Ca9Sb3N2 [P-3m1] by r²SCAN+rVV10 => shortest Ca–N bond length 2.34 Å, shortest Ca–Sb bond length 3.43 Å
monoclinic HfSnGe2O7 [#5] by r2SCAN => electric field gradient V_zz at Ge 4.52 ×10²¹ V/m², asymmetry parameter of the electric field gradient at Ge 0.38, Ge NQCC (absolute value) 21.4 MHz, highest-frequency Ge NQR line 3.52 MHz
Hg2GeSiP4 [I-4], (001) surface, ending in half a plane of P over HgGe, from the bulk band edges by r2SCAN => surface ionisation energy 5.31 eV
monoclinic K2CrSb2S6 [#12] by HSE06 => theoretical bandgap 0.00 eV
Hf2CrRh [P4/mmm], neutral Cr vacancy, 32-atom cell by r²SCAN+rVV10 => mean density of states in a window of roughly ±0.4 eV centred on E_F 0.607 states/eV per atom, spin polarization near E_F -48.10 %, total spin moment m_s of the cell 7.936 μ_B, largest local spin magnetic moment μ_spin 2.584 μ_B
cubic CaCu3Pt4O12 [#204] by r2SCAN => energy above hull (E_hull) 38 meV atom⁻¹, mass per unit volume 9.46 g/cm3, formation energy per atom including spin-orbit coupling -0.949 eV atom⁻¹, E_coh (SOC) 4.37 eV atom⁻¹
triclinic BaP15 [#2] by r²SCAN+rVV10 => maximum ρλ over the transport axes 116 ×10⁻¹⁶ Ω m²
VTe [P4/nmm] by r²SCAN+rVV10 (remark: may be too low, without LO-TO splitting) => highest lattice vibrational frequency 301 cm-1